Task: estimate the r2SCAN meta-GGA result for Ta2CP [P63/mmc, #194].
Answer: total spin moment per formula unit 0.00 μB

Task: estimate the r²SCAN+rVV10 result for CaMgCl4 [I41/a].
Answer: total spin moment per formula unit 0.00 μB